First-principles data

PdAuSn4Sb4 (C222) by DFT (PBE) → unit-cell volume (20 atoms) 531.6 Å³
Sc2ZrC4 (P4/mmm, tetragonal) by DFT (PBEsol) → unit-cell volume (7 atoms) 81.62 Å³
SiC5 (P3m1, trigonal) by optB88-vdW → volume of the conventional unit cell 43.98 Å³, number of atoms in the cell 6
ordered Sn0.125Si0.875 (P-4m2, tetragonal) by PET-OMat-S (machine-learned potential) → unit-cell volume 176.4 Å³, number of atoms in the cell 8, volume per atom 22.05 Å³
Li15Sb2As3 (C2/m, monoclinic) by r2SCANh → unit cell volume 622.0 Å³, number of formula units Z 2
CaTi2O5 (Pbam) by r2SCANh → unit cell volume (Z = 4) 374.7 Å³
wolframite-type MgMoO4 (P2/c) by r2SCAN+rVV10 → volume of the conventional unit cell 129.2 Å³, number of atoms in the cell 12, volume per atom 10.77 Å³
ordered Ba0.25Sr0.75SnO3 (Pm, monoclinic) by r2SCAN meta-GGA → unit-cell volume (20 atoms) 270.2 Å³
Hf2MoAg (P4/mmm, tetragonal) by rev-vdW-DF2 → unit cell volume 74.95 Å³, number of formula units Z 1
triclinic RuP4 by r2SCAN0 → volume of the unit cell (15 atoms) 229.7 Å³
MnCo4 (I4/m, tetragonal) by DFT (PBEsol) (remark: doubtful) → unit cell volume 102.8 Å³, number of atoms in the cell 10, volume per atom 10.28 Å³
LaTi2MgC (P4/mmm, tetragonal) by HSE06 hybrid DFT → cell volume V (Z = 1) 97.33 Å³, volume per atom 19.47 Å³
Ge2Si7C3 (Cm) by GFN1-xTB (tight binding) → unit cell volume (24 atoms) 394.9 Å³, volume per atom 16.45 Å³
ErCd2Ga2 (I4/mmm, tetragonal) by r2SCAN meta-GGA → conventional cell volume 206.6 Å³, number of atoms in the cell 10
tetragonal WSi2 by revPBE → cell volume V (Z = 2) 83.04 Å³
SrZr2RuSb (P4/nmm, tetragonal) by r2SCAN meta-GGA → unit cell volume 250.1 Å³, number of formula units Z 2, volume per atom 25.01 Å³
CH4EuNaO7P2 (P2_1/c, monoclinic) by r2SCAN+rVV10 → volume of the unit cell (64 atoms) 659.8 Å³
Ta5Rh (Cmmm, orthorhombic) by PET-MAD-S 1.6 (machine-learned potential) → unit cell volume 205.6 Å³, number of atoms in the cell 12, volume per atom 17.14 Å³
Ta2Co2AlAs (Pmn2_1, orthorhombic) by r2SCAN meta-GGA → volume of the conventional unit cell 183.7 Å³, number of atoms in the cell 12
Ta2WOs (F-43m, cubic) by DFT (PBE) → cell volume V 263.8 Å³, number of atoms in the cell 16
HgCoMn4O8 (F-43m, cubic) by PBE+U → conventional cell volume 674.8 Å³, number of formula units Z 4, volume per atom 12.05 Å³
half-Heusler LuNiSb (F-43m, cubic) by DFT (PBEsol) → volume of the conventional unit cell (Z = 4) 236.5 Å³
Mn2Fe3Ga3 (Cm) by r2SCAN meta-GGA → unit-cell volume (16 atoms) 210.1 Å³, volume per atom 13.13 Å³
LiAlSi2O6 (C2/c) by revPBE+D3 → cell volume (Z = 4) 391.6 Å³, volume per atom 9.790 Å³